Formula, Space group, System, Theory, Result
layered hexagonal MgMoN2, -, "biaxially strained by +4.5% in the (10-10) plane, cell otherwise fixed", PET-OMAD-S (machine-learned potential), lowest optical phonon at the zone centre (negative if imaginary) 95.73 cm⁻¹
Ti3Sn, "Pm-3m, No. 221", +0.5% uniaxial deformation along [111], PET-MAD-S 1.6 (machine-learned potential), lowest optical phonon at the zone centre (negative if imaginary) 170.2 cm⁻¹
Nb4WC2N3, "P-6m2, No. 187", -, PBEsol, lowest optical phonon at the zone centre (negative if imaginary) 98.10 cm⁻¹; resistivity from phonons at 300 K (in the basal plane) 19.84 μΩ cm; resistivity from phonons at 300 K (along c) 63.32 μΩ cm; electron-phonon coupling constant λ 0.261; electrons' mean free path at 300 K 7.377 nm
ScNiLiAl, "F-43m, No. 216", -, HSE06, lowest optical phonon at the zone centre (negative if imaginary) 143.8 cm⁻¹
CaIrSn, "P4/nmm, No. 129", -, HSE06, lowest optical phonon at the zone centre (negative if imaginary) 92.39 cm⁻¹
SrNiSi2, "R-3m, No. 166", -, PBEsol, lowest optical phonon at the zone centre (negative if imaginary) 127.6 cm⁻¹; resistivity from phonons at 300 K (in the basal plane) 12.25 μΩ cm; resistivity from phonons at 300 K (along c) 26.52 μΩ cm; electron-phonon coupling constant λ 0.270; electrons' mean free path at 300 K 11.46 nm
BaYF5, "P4/mmm, No. 123", ε_biax = -0.75% in the (001) plane, r2SCAN+D3(BJ), lowest optical phonon at the zone centre (negative if imaginary) 97.20 cm⁻¹; mean electronic relative permittivity 2.562; long-wavelength refractive index (mean over directions) 1.601; birefringence (extraordinary less ordinary index) -0.023
MgZn4Se2Te3, "R3m, No. 160", "+2% [1-100] uniaxial strain, lateral dimensions fixed", HSE06, lowest optical phonon at the zone centre (negative if imaginary) 29.51 cm⁻¹
Be4Te3O, P-43m, -, HSE06, lowest optical phonon at the zone centre (negative if imaginary) 105.2 cm⁻¹
1T-ZrTe2, P-3m1, +3% uniaxial strain along [11-20], HSE06+D3(BJ), lowest optical phonon at the zone centre (negative if imaginary) 108.6 cm⁻¹
4H-silicon carbide, "P63mc, No. 186", applied [0001]–[1-100] shear of +4.5%, PET-OMat-S (machine-learned potential), lowest optical phonon at the zone centre (negative if imaginary) 189.6 cm⁻¹
TiNbO4, I-4m2, "+2% uniaxial strain along [001], other dimensions held", r²SCAN, lowest optical phonon at the zone centre (negative if imaginary) 59.28 cm⁻¹
CeNiPb, "P63/mmc, No. 194", -, PET-OMat-S (machine-learned potential), lowest optical phonon at the zone centre (negative if imaginary) -78.38 cm⁻¹
NbGeO4, "I-4, No. 82", -, MACE-MPA-0 (machine-learned potential), lowest optical phonon at the zone centre (negative if imaginary) 80.75 cm⁻¹
tin selenide, "Fmm2, No. 42", pressure: 1 GPa, LDA, lowest optical phonon at the zone centre (negative if imaginary) 41.50 cm⁻¹
ScPt6Zn, "P4/mmm, No. 123", -, PBEsol, lowest optical phonon at the zone centre (negative if imaginary) 83.32 cm⁻¹; resistivity from phonons at 300 K (in the basal plane) 14.91 μΩ cm; resistivity from phonons at 300 K (along c) 18.18 μΩ cm; electron-phonon coupling constant λ 0.363; electrons' mean free path at 300 K 7.341 nm
HfZrLiAg, P4mm, -, PBEsol, lowest optical phonon at the zone centre (negative if imaginary) 82.06 cm⁻¹
PSeCl, "P3m1, No. 156", -, PBEsol+D3, lowest optical phonon at the zone centre (negative if imaginary) 131.3 cm⁻¹
Sr2Mg3O5, Immm, -0.8% uniaxial strain along [001], SevenNet-l3i5+D3(BJ) (machine-learned potential), lowest optical phonon at the zone centre (negative if imaginary) -41.57 cm⁻¹
BFCl2, "Cmcm, No. 63", pressure: 3 GPa, HSE06+D3, lowest optical phonon at the zone centre (negative if imaginary) 50.20 cm⁻¹
luzonite Cu3AsS4, -, -, HSE06, lowest optical phonon at the zone centre (negative if imaginary) 68.65 cm⁻¹
NiAs-type BaO, P63/mmc, +2% biaxial strain in the (10-10) plane, rigid-ion Morse (force field), lowest optical phonon at the zone centre (negative if imaginary) 79.42 cm⁻¹
Cs2AgAuTiS4, "C222, No. 21", -, PBEsol, lowest optical phonon at the zone centre (negative if imaginary) 31.50 cm⁻¹; mean electronic relative permittivity 5.689; long-wavelength refractive index (mean over directions) 2.385
zincblende zinc oxide, -, -0.8% uniaxial deformation along [110], LDA, lowest optical phonon at the zone centre (negative if imaginary) 401.4 cm⁻¹